Simulation summary

[MACE-MPA-0 (machine-learned potential)] PdAuSn₈ (space group C222, No. 21): conventional cell volume (Z = 2) = 507.9 Å³
[r²SCAN-L] Mo3Rh5 (space group Amm2): conventional cell volume = 232.3 Å³, number of atoms in the cell = 16
[r²SCAN+rVV10] BaSrCdSb₂ (space group Cmc2₁, No. 36): conventional cell volume = 700.0 Å³, number of atoms in the cell = 20, volume per atom = 35.00 Å³
[PBE] MgNd₆MnCo (space group Immm, No. 71): conventional cell volume = 1030 Å³, number of formula units Z = 4, volume per atom = 28.60 Å³
[PBEsol] scheelite HfGeO₄: conventional cell volume = 246.9 Å³, number of atoms in the cell = 24
[PET-OMat-S (machine-learned potential)] HgMg₃S₄ (space group R3m, No. 160): conventional cell volume (hexagonal axes) = 576.7 Å³, number of formula units Z = 3
[PET-OMat-S (machine-learned potential)] Ga₅As₃Sb₂ (space group R3m, No. 160): conventional cell volume (hexagonal axes) = 788.2 Å³, number of formula units Z = 3
[r2SCAN] CdSiBr₆ (space group R3̄, No. 148): conventional cell volume (hexagonal axes) = 655.2 Å³, number of formula units Z = 3
[r2SCAN] Ba₄Cu₃SnO₉ (space group Pm3̄n, No. 223): conventional cell volume (Z = 2) = 507.6 Å³
[PET-OMat-S (machine-learned potential)] Nb₆PbSi (space group Pm3̄, No. 200): conventional cell volume = 145.5 Å³, number of formula units Z = 1
[MACE-MPA-0 (machine-learned potential)] TlCu3Se2 (space group C2/m): conventional cell volume (24 atoms) = 488.4 Å³
[r2SCAN] SrWON₂ (space group P1, No. 1): conventional cell volume (Z = 4) = 257.8 Å³
[MACE-MPA-0 (machine-learned potential)] tetra-auricupride (AuCu): conventional cell volume = 30.21 Å³, number of formula units Z = 1
[SevenNet-0 (machine-learned potential)] Rb2NaCoH6 (space group P-3m1): conventional cell volume (10 atoms) = 161.7 Å³
[PBE] KScCd₂F₈ (space group Cm, No. 8): conventional cell volume (Z = 2) = 462.4 Å³, volume per atom = 19.27 Å³
[r2SCAN] VIr₄Pd₃ (space group I4/mmm, No. 139): conventional cell volume (16 atoms) = 227.6 Å³
[PBE] Cd2HgS2Se (space group Imm2): conventional cell volume (12 atoms) = 333.4 Å³
[PBEsol] FePt₃Ni₃ (space group R3m, No. 160): conventional cell volume (hexagonal axes) = 269.9 Å³, number of formula units Z = 3, volume per atom = 12.85 Å³
[r2SCAN] Pt₄GaSi (space group P4/mmm, No. 123): conventional cell volume (6 atoms) = 94.98 Å³
[r2SCAN] Y₂Se₂S (space group Cmcm, No. 63): conventional cell volume = 494.8 Å³, number of atoms in the cell = 20
[r2SCAN] AgInSe2 (space group P4/nmm): conventional cell volume = 181.8 Å³, number of atoms in the cell = 8, volume per atom = 22.73 Å³
[PBEsol] GaInN₂ (space group R3̄m, No. 166): conventional cell volume (hexagonal axes) = 131.1 Å³, number of atoms in the cell = 12, volume per atom = 10.92 Å³
[PBEsol] HfMo₂Mn (space group F4̄3m, No. 216): conventional cell volume = 241.7 Å³, number of formula units Z = 4
[r2SCAN] NbZn₂Ga (space group P4₂/mmc, No. 131): conventional cell volume = 119.6 Å³, number of atoms in the cell = 8, volume per atom = 14.95 Å³